Computed values

When MoB (I41/amd) is calculated with r2SCAN meta-GGA, the cell volume V (16 atoms) is 164.7 Å³. We ran GFN1-xTB (tight binding) on SnSi₅ (tin silicide) (I4̄m2) and found that its cell volume V is 280.7 Å³ and its number of formula units Z is 2. We ran SOGGA on Cd₅MgS₂Te₄ (P3m1) and found that its cell volume V is 364.0 Å³ and its number of formula units Z is 1. We ran r2SCAN meta-GGA on Mn₄Cr₂GeSiC₂ (Amm2) and found that its cell volume V is 231.8 Å³ and its number of formula units Z is 2. When Ag2InAl3 (Fmm2) is calculated with vdW-DF, the cell volume V is 496.6 Å³, the number of atoms in the cell is 24 and the volume per atom is 20.69 Å³. We ran DFT (PBEsol) on H₆InGaN₂F₆ (Cm) and found that its cell volume V is 317.2 Å³ and its number of atoms in the cell is 32. We ran PET-OMat-S (machine-learned potential) on the W-Co-Ni compound WCoNi₆ (P4/mmm) and found that its cell volume V is 91.27 Å³ and its number of atoms in the cell is 8. When Ga₂TeSe (P6̄m2) is calculated with r²SCAN+D4, the cell volume V is 221.2 Å³, the number of atoms in the cell is 8 and the volume per atom is 27.66 Å³. When the Hf-Ag-Zn compound Hf₄AgZn (P4/mmm) is calculated with DFT (PBEsol), the cell volume V is 116.8 Å³ and the number of formula units Z is 1. We ran MACE-MPA-0 (machine-learned potential) on HfTi₂O (hafnium titanium oxide) (Cmmm) and found that its cell volume V (Z = 2) is 117.1 Å³. When MoWGe₂Si₂ (P4/mmm) is calculated with DFT (PBEsol), the cell volume V is 84.44 Å³, the number of formula units Z is 1 and the volume per atom is 14.07 Å³. We ran r²SCAN+rVV10 on RbIO₂F₂ (Pca2₁) and found that its cell volume V (Z = 4) is 431.0 Å³. We ran r²SCAN+D3(BJ)-ATM on Ca₆ZrSe₈ (calcium zirconium selenide) (Fm3̄m) and found that its cell volume V is 1606 Å³, its number of formula units Z is 4 and its volume per atom is 26.77 Å³. When γ′-AlNi₃ (Pm3̄m) is calculated with PET-OMat-S (machine-learned potential), the cell volume V (4 atoms) is 44.92 Å³. When Ta₂Nb₂C₃ (tantalum niobium carbide) (C2/m) is calculated with r2SCAN meta-GGA, the cell volume V is 174.4 Å³ and the number of formula units Z is 2. When rock-salt ZnTe is calculated with r2SCAN meta-GGA, the cell volume V is 188.0 Å³ and the number of formula units Z is 4. We ran r2SCAN meta-GGA on La2PdPtGe2N2 (P-4m2) and found that its cell volume V (Z = 1) is 141.0 Å³. When VRuCoSi3 (R3m) is calculated with HSE06 hybrid DFT, the cell volume V (hexagonal axes) is 248.5 Å³ and the number of formula units Z is 3. When Hf2TaW6 (C2/m) is calculated with r2SCAN meta-GGA, the cell volume V is 306.5 Å³ and the number of formula units Z is 2. We ran r²SCAN+U on La5CoRe3O16 (P-1) and found that its cell volume V (Z = 1) is 323.5 Å³. We ran AM05 on CsNO2 (Imm2) and found that its cell volume V (Z = 2) is 195.2 Å³. When the Ca-Sc-Pd compound CaSc₄Pd₅ (P4/mmm) is calculated with DFT (PBEsol), the cell volume V (10 atoms) is 181.8 Å³. When MgY₃C (magnesium yttrium carbide) (Pm3̄m) is calculated with r2SCAN meta-GGA, the cell volume V (Z = 1) is 124.5 Å³ and the volume per atom is 24.90 Å³. We ran DFT-LDA on MgCd₂HgS₄ (magnesium cadmium mercury sulfide) (P3m1) and found that its cell volume V is 188.2 Å³ and its number of formula units Z is 1.